Calculated properties

Compound & Space group & Method & Result \\
\hline
LBO (B$_3$LiO$_5$) & Pna2$_1$ & LAK & unit cell volume 321.1 Å³; number of formula units Z 4 \\
As$_2$ClCu & R3m & r²SCAN & volume of the unit cell (hexagonal axes, Z = 3) 267.6 Å³ \\
O$_8$Si$_2$SnTi & Pmmm & rigid-ion Morse (force field) & cell volume (Z = 1) 117.2 Å³; volume per atom 9.765 Å³ \\
CsBa$_3$Ge$_4$ (cesium barium germanide) & Pmm2 & r²SCAN & unit cell volume (Z = 1) 278.4 Å³ \\
Sc$_2$ZrGaC (scandium zirconium gallium carbide) & P4/mmm & WC & cell volume 87.23 Å³; number of formula units Z 1 \\
ordered Ga$_{0.5}$Al$_{2.5}$P$_2$N & Cm & r²SCAN & volume of the conventional unit cell (24 atoms) 399.3 Å³ \\
Ti$_7$Te (titanium telluride) & Fm$\bar{3}$m & GGA-PBEsol & unit cell volume 537.0 Å³; number of formula units Z 4 \\
Na$_2$LiBiO$_4$ (sodium lithium bismuth oxide) & P2/c & r²SCAN+rVV10 & conventional cell volume (Z = 2) 192.2 Å³; volume per atom 12.01 Å³ \\
BaSrPdAg intermetallic & Amm2 & vdW-DF-cx & unit cell volume 239.6 Å³; number of formula units Z 2; volume per atom 29.94 Å³ \\
AsCdInTe & Pmn2$_1$ & r²SCAN+rVV10 & unit cell volume (Z = 4) 498.1 Å³ \\
Ag3IrI2Cl6 & C2/m & r²SCAN+rVV10 & unit cell volume 592.1 Å³; number of formula units Z 2 \\
Zr$_2$GaN (zirconium gallium nitride) & R3m & r²SCAN & cell volume V (hexagonal axes) 193.8 Å³; number of formula units Z 3 \\
AsCuN$_2$ & I$\bar{4}$2d & GGA-PBEsol & volume of the conventional unit cell (16 atoms) 177.8 Å³ \\
MgTiN$_2$ (magnesium titanium nitride) & Pnma & r²SCAN & unit cell volume 183.0 Å³; number of formula units Z 4 \\
antiperovskite Ca$_3$OSn & Pm$\bar{3}$m & HSE & unit-cell volume 112.9 Å³; number of formula units Z 1 \\
paramontroseite O$_2$V & - & r²SCAN & unit cell volume 126.6 Å³; number of atoms in the cell 12 \\
RuGa$_2$Sn intermetallic & P4$_2$/mnm & r²SCAN & unit cell volume (16 atoms) 300.8 Å³ \\
Cs2BrClF2 & I4mm & r²SCAN & volume of the conventional unit cell 360.1 Å³; number of atoms in the cell 12 \\
AlB2-type B$_2$V & - & GGA-PBEsol & unit cell volume 22.99 Å³; number of formula units Z 1 \\
Mn$_2$Co$_{12}$P$_7$ (manganese cobalt phosphide) & R$\bar{3}$ & r²SCAN & conventional cell volume (hexagonal axes, Z = 3) 721.3 Å³; volume per atom 11.45 Å³ \\
Sr7PbTa16O48 & Cm & r²SCANh & cell volume V (Z = 2) 1892 Å³ \\
BaY2Hg4 & Immm & r²SCAN & unit-cell volume 393.0 Å³; number of atoms in the cell 14 \\
CdO$_2$SeZr & P4/mmm & PET-OMat-S (machine-learned potential) & unit cell volume 94.21 Å³; number of atoms in the cell 5 \\
HfPtSe$_4$ (hafnium platinum selenide) & P2/m & PBE+D3(BJ) & volume of the conventional unit cell 134.4 Å³; number of atoms in the cell 6 \\
CN$_2$Sr & I4/mcm & r²SCANh & cell volume V 222.4 Å³; number of atoms in the cell 16 \\
ZnSc2GeN4 & I-4 & vdW-DF3-opt1 & conventional cell volume 203.5 Å³; number of atoms in the cell 16 \\
T2-Al$_2$C$_2$Mg & - & OFR2 & unit cell volume 56.92 Å³; number of formula units Z 1; volume per atom 11.38 Å³ \\
Hg$_6$S$_3$Se$_2$Te & P$\bar{4}$m2 & Stillinger-Weber (force field) & cell volume V (Z = 1) 328.5 Å³ \\
CrAgAl2 & P4/nmm & r²SCAN & unit cell volume (8 atoms) 125.8 Å³ \\
Nb$_2$Ta intermetallic & C2/m & TM & volume of the conventional unit cell 107.0 Å³; number of formula units Z 2 \\
AgMg$_2$InTe$_4$ (silver magnesium indium telluride) & I$\bar{4}$2m & r²SCAN & volume of the unit cell (16 atoms) 543.7 Å³ \\
WCr$_3$B$_4$ (tungsten chromium boride) & Imm2 & r²SCAN & cell volume 142.1 Å³; number of formula units Z 2 \\